{"formula": "alpha-quartz silica", "sg": "P3_221", "case": "Mg-K pair (Mg_Si–K_i)", "xc": "DFT-r2SCAN", "binding energy (positive if they attract) (Mg_Si(-1) + K_i(+1) → Mg_Si–K_i(0)) [eV]": 1.70, "binding energy (positive if they attract) (Mg_Si(-2) + K_i(+1) → Mg_Si–K_i(-1)) [eV]": 2.58}
{"formula": "β-gallium oxide", "sg": "C2/m", "case": "F-Mg pair (F_O–Mg_Ga)", "xc": "DFT-r2SCAN", "binding energy (positive if they attract) (F_O(+1) + Mg_Ga(0) → F_O–Mg_Ga(+1)) [eV]": 0.42, "binding energy (positive if they attract) (F_O(+1) + Mg_Ga(-1) → F_O–Mg_Ga(0)) [eV]": 0.74}
{"formula": "wurtzite ZnO", "sg": "P63mc", "case": "Cl on O's site next to Cu on Zn's site", "xc": "DFT-r2SCAN", "binding energy (positive if they attract) (Cl_O(+1) + Cu_Zn(0) → Cl_O–Cu_Zn(+1)) [eV]": 0.42}
{"formula": "hexagonal La2O3", "sg": "P-3m1", "case": "Si on La's site next to a vacancy of La", "xc": "DFT-r2SCAN", "remark": "Si_La–v_La can rearrange into a lower defect", "binding energy (positive if they attract) (Si_La(+1) + v_La(-3) → Si_La–v_La(-2)) [eV]": 0.87}
{"formula": "monoclinic hafnium oxide", "case": "Al-Sr pair (Al_Hf–Sr_Hf)", "xc": "DFT-HSE06", "remark": "the host may rearrange around Al_Hf–Sr_Hf(-1); the host may rearrange around Sr_Hf(0)", "binding energy (positive if they attract) (Al_Hf(-1) + Sr_Hf(0) → Al_Hf–Sr_Hf(-1)) [eV]": 1.79}
{"formula": "4H-silicon carbide", "case": "Cl-Ga pair (Cl_C–Ga_Si)", "xc": "DFT-r2SCAN", "binding energy (positive if they attract) (Cl_C(+3) + Ga_Si(-1) → Cl_C–Ga_Si(+2)) [eV]": 2.07, "binding energy (positive if they attract) (Cl_C(+2) + Ga_Si(-1) → Cl_C–Ga_Si(+1)) [eV]": 1.68, "binding energy (positive if they attract) (Cl_C(+1) + Ga_Si(-1) → Cl_C–Ga_Si(0)) [eV]": 1.36, "binding energy (positive if they attract) (Cl_C(0) + Ga_Si(-1) → Cl_C–Ga_Si(-1)) [eV]": 0.89, "binding energy (positive if they attract) (Cl_C(-1) + Ga_Si(-1) → Cl_C–Ga_Si(-2)) [eV]": 0.59}
{"formula": "α-alumina", "sg": "R-3c", "case": "Si-Ti pair (Si_Al–Ti_Al)", "xc": "DFT-HSE06", "remark": "some electrons of Si_Al(-3) may be the host's own", "binding energy (positive if they attract) (Fermi level at the conduction band's bottom) [eV]": -0.25}
{"formula": "zinc-blende gallium arsenide", "sg": "F-43m", "case": "N-Si pair (N_As–Si_Ga)", "xc": "DFT-r2SCAN", "binding energy (positive if they attract) (N_As(0) + Si_Ga(+1) → N_As–Si_Ga(+1)) [eV]": -0.08}
{"formula": "β-Si3N4", "sg": "P63/m", "case": "Mg on Si's site next to interstitial O", "xc": "DFT-HSE06", "remark": "Mg_Si–O_i(+1) can rearrange into a lower defect; Mg_Si–O_i can rearrange into a lower defect", "binding energy (positive if they attract) (Mg_Si(0) + O_i(+1) → Mg_Si–O_i(+1)) [eV]": 1.62}
{"formula": "rutile SnO2", "sg": "P42/mnm", "case": "In on Sn's site next to N on O's site", "xc": "PBE0", "binding energy (positive if they attract) (In_Sn(-1) + N_O(0) → In_Sn–N_O(-1)) [eV]": -0.10}
{"formula": "hexagonal gallium nitride", "case": "Al-In pair (Al_Ga–In_Ga)", "xc": "DFT-HSE06", "binding energy (positive if they attract) (Al_Ga(0) + In_Ga(0) → Al_Ga–In_Ga(0)) [eV]": 0.03}
{"formula": "magnesium oxide", "sg": "Fm-3m", "case": "Na-Na pair (Na_Mg–Na_Mg)", "xc": "DFT-HSE06", "binding energy (positive if they attract) (Na_Mg(0) + Na_Mg(0) → Na_Mg–Na_Mg(0)) [eV]": 0.59, "binding energy (positive if they attract) (Na_Mg(-1) + Na_Mg(0) → Na_Mg–Na_Mg(-1)) [eV]": 0.31, "binding energy (positive if they attract) (Na_Mg(-1) + Na_Mg(-1) → Na_Mg–Na_Mg(-2)) [eV]": -0.41}
{"formula": "quartz-type germanium dioxide", "case": "F-Hf pair (F_O–Hf_Ge)", "xc": "DFT-HSE06", "remark": "F_O–Hf_Ge(-1) has rearranged away from the named sites", "binding energy (positive if they attract) (Fermi level at the conduction band's bottom) [eV]": 0.46}